* NiCu2Zn6 (P-3m1): r²SCAN E_hull 62 meV atom⁻¹, cohesive energy per atom 2.46 eV atom⁻¹, density of states at the Fermi energy 0.22 per eV per atom, Sommerfeld parameter γ from the bare DOS at EF 4.77 mJ/(mol K²), ρ 8.37 g/cm³
* LaTiGe(100) surface (P4/nmm), film 10.3 angstroms in thickness: PBEsol+DMFT Sommerfeld coefficient 11.634 mJ/(mol K²)